Simulation summary

rock-salt GeSe [Fm-3m, cubic] by DFT (LDA) → volume of the conventional unit cell (Z = 4) 168.0 Å³
Cu7Ni [Fm-3m, cubic] by DFT-PBEsol → volume of the conventional unit cell 359.7 Å³, number of atoms in the cell 32, volume per atom 11.24 Å³
Bi2Mn3O8F2 [C2/m] by DFT (r2SCAN) → conventional cell volume (Z = 2) 383.7 Å³
Hf3Ni4Si4Ti [P-43m, cubic] by MACE-MPA-0 (machine-learned potential) → unit-cell volume 187.0 Å³, number of formula units Z 1, volume per atom 15.59 Å³
I6KLi2Y [R3, rhombohedral] by r2SCAN+rVV10 → unit cell volume (hexagonal axes) 1104 Å³, number of atoms in the cell 30
Si2Ti [Fm-3m, cubic] by DFT-PBEsol → unit cell volume (12 atoms) 203.1 Å³
stannite CoCu2S4Si by SevenNet-0 (machine-learned potential) → volume of the conventional unit cell (16 atoms) 282.7 Å³
Hg3SSe2 [P3m1, trigonal] by Stillinger-Weber (force field) → unit cell volume (12 atoms) 324.9 Å³, volume per atom 27.08 Å³
Au4Sn3 [I4/mmm, tetragonal] by r2SCAN+SOC → unit cell volume 310.4 Å³, number of formula units Z 2, volume per atom 22.17 Å³
IrMn3Mo3Pd [Pm, monoclinic] by DFT-PBE → unit cell volume (8 atoms) 110.3 Å³
Nb4As3P [Cm] by SevenNet-0 (machine-learned potential) → unit cell volume 280.8 Å³, number of atoms in the cell 16
As2Fe6Ge4Sc [P6/mmm, hexagonal] by DFT-PBE → unit cell volume 182.7 Å³, number of formula units Z 1
AgO4Se [Pnma, orthorhombic] by DFT (r2SCAN) → unit cell volume (Z = 4) 355.0 Å³
CdHg3S4 [Pmm2, orthorhombic] by DFT-PBEsol → unit cell volume 202.8 Å³, number of formula units Z 1
B1 HfN by PET-MAD-S 1.6 (machine-learned potential) → unit cell volume 92.96 Å³, number of formula units Z 4
BCu2Se4Sr [I-42m, tetragonal] by DFT (r2SCAN) → unit cell volume 325.9 Å³, number of formula units Z 2